{"compound": "NaPbF5", "space_group": "C2/c", "method": "r²SCAN shifted to the HSE06 gap", "long-wavelength limit of the optical refractive index n_∞": 1.47, "electronic dielectric constant": 2.15, "n at 589 nm": 1.48, "optical birefringence (λ → ∞)": 0.064, "birefringence (λ = 589 nm)": 0.069, "Abbe value": 41}
{"compound": "NaPb₂BiBr₈", "space_group": "P2/m", "method": "r²SCAN+rVV10 shifted to the HSE06 gap", "long-wavelength limit of the optical refractive index n_∞": 2.17, "electronic dielectric constant": 4.69, "n at 589 nm": 2.30, "optical birefringence (λ → ∞)": 0.012, "birefringence (λ = 589 nm)": 0.020, "Abbe value": 11}
{"compound": "Cu₂Ge₃Te₄", "space_group": "C2/m", "method": "r²SCAN+rVV10 shifted to the HSE06 gap", "long-wavelength limit of the optical refractive index n_∞": 5.87, "electronic dielectric constant": 34.5, "n at 589 nm": 4.77, "optical birefringence (λ → ∞)": 1.932, "birefringence (λ = 589 nm)": 1.585, "lowest photon energy with direct absorption coefficient α_dir ≥ 1 μm⁻¹ [eV]": 0.97}
{"compound": "bismuth metaphosphate", "space_group": "P2₁/c", "method": "r²SCAN shifted to the HSE06 gap + spin-orbit coupling", "long-wavelength limit of the optical refractive index n_∞": 1.74, "electronic dielectric constant": 3.03, "n at 589 nm": 1.77, "optical birefringence (λ → ∞)": 0.018, "birefringence (λ = 589 nm)": 0.019, "Abbe value": 40}
{"compound": "Sr3MgIrO6", "space_group": "R-3c", "method": "r²SCAN shifted to the HSE06 gap", "long-wavelength limit of the optical refractive index n_∞": 2.33, "electronic dielectric constant": 5.42, "optical birefringence (λ → ∞)": 0.579, "birefringence (λ = 589 nm)": 1.237, "lowest photon energy with direct absorption coefficient α_dir ≥ 1 μm⁻¹ [eV]": 1.48, "calculated absorption onset relative to the band gap [eV]": 0.11}
{"compound": "K2Mg2InCl7", "space_group": "I4/mmm", "method": "r²SCAN+rVV10 shifted to the HSE06 gap", "long-wavelength limit of the optical refractive index n_∞": 1.76, "electronic dielectric constant": 3.10, "n at 589 nm": 1.80, "optical birefringence (λ → ∞)": 0.005, "birefringence (λ = 589 nm)": 0.007, "Abbe value": 30}
{"compound": "IrCuCdH₆", "space_group": "C2", "method": "r²SCAN shifted to the HSE06 gap", "long-wavelength limit of the optical refractive index n_∞": 2.43, "electronic dielectric constant": 5.92, "n at 589 nm": 2.61, "optical birefringence (λ → ∞)": 0.104, "birefringence (λ = 589 nm)": 0.130, "lowest photon energy with direct absorption coefficient α_dir ≥ 1 μm⁻¹ [eV]": 2.96}
{"compound": "Cs₃NaOs₂O₈", "space_group": "P3̄m1", "method": "r²SCAN shifted to the HSE06 gap", "long-wavelength limit of the optical refractive index n_∞": 1.85, "electronic dielectric constant": 3.42, "n at 589 nm": 1.93, "optical birefringence (λ → ∞)": 0.054, "birefringence (λ = 589 nm)": 0.058, "lowest photon energy with direct absorption coefficient α_dir ≥ 1 μm⁻¹ [eV]": 2.53}
{"compound": "LiFeP2O7", "space_group": "C2", "method": "r²SCAN+U shifted to the HSE06 gap", "long-wavelength limit of the optical refractive index n_∞": 1.75, "electronic dielectric constant": 3.08, "n at 589 nm": 1.79, "optical birefringence (λ → ∞)": 0.043, "birefringence (λ = 589 nm)": 0.049, "Abbe value": 27}
{"compound": "Cs₂Li₃GaS₄", "space_group": "Ibam", "method": "r²SCAN shifted to the HSE06 gap", "long-wavelength limit of the optical refractive index n_∞": 1.98, "electronic dielectric constant": 3.93, "n at 589 nm": 2.04, "optical birefringence (λ → ∞)": 0.020, "birefringence (λ = 589 nm)": 0.022, "Abbe value": 24}
{"compound": "C3H2K2O5", "space_group": "P21/c", "method": "r²SCAN+rVV10 shifted to the HSE06 gap", "long-wavelength limit of the optical refractive index n_∞": 1.55, "electronic dielectric constant": 2.40, "n at 589 nm": 1.56, "optical birefringence (λ → ∞)": 0.052, "birefringence (λ = 589 nm)": 0.055, "Abbe value": 61}
{"compound": "Ba₂CaOsN₄", "space_group": "Pmmn", "method": "r²SCAN shifted to the HSE06 gap", "long-wavelength limit of the optical refractive index n_∞": 2.95, "electronic dielectric constant": 8.73, "n at 589 nm": 2.41, "optical birefringence (λ → ∞)": 0.270, "birefringence (λ = 589 nm)": 1.606, "lowest photon energy with direct absorption coefficient α_dir ≥ 1 μm⁻¹ [eV]": 1.10}
{"compound": "Ni(OH)F", "space_group": "R3m", "method": "r²SCAN+U+rVV10 shifted to the HSE06 gap", "long-wavelength limit of the optical refractive index n_∞": 1.61, "electronic dielectric constant": 2.58, "n at 589 nm": 1.62, "optical birefringence (λ → ∞)": 0.014, "birefringence (λ = 589 nm)": 0.018, "Abbe value": 60}
{"compound": "PaPuO₄", "space_group": "I4₁/amd", "method": "r²SCAN shifted to the HSE06 gap", "long-wavelength limit of the optical refractive index n_∞": 2.73, "electronic dielectric constant": 7.46, "n at 589 nm": 3.10, "optical birefringence (λ → ∞)": 0.124, "birefringence (λ = 589 nm)": 0.701, "lowest photon energy with direct absorption coefficient α_dir ≥ 1 μm⁻¹ [eV]": 1.64}
{"compound": "MnSbO₄", "space_group": "Pbcn", "method": "r²SCAN+U shifted to the HSE06 gap", "long-wavelength limit of the optical refractive index n_∞": 2.17, "electronic dielectric constant": 4.73, "n at 589 nm": 2.35, "optical birefringence (λ → ∞)": 0.096, "birefringence (λ = 589 nm)": 0.114, "lowest photon energy with direct absorption coefficient α_dir ≥ 1 μm⁻¹ [eV]": 2.48}
{"compound": "copper(II) tetracyanonickelate", "space_group": "Cmcm", "method": "r²SCAN+rVV10 shifted to the HSE06 gap", "long-wavelength limit of the optical refractive index n_∞": 1.77, "electronic dielectric constant": 3.13, "n at 589 nm": 1.80, "optical birefringence (λ → ∞)": 0.335, "birefringence (λ = 589 nm)": 0.354, "Abbe value": 34}